formula  symmetry  theory  ρ × λ (worst axis) [×10⁻¹⁶ Ω m²]
orthorhombic CaScGe2  Amm2  r²SCAN  66.5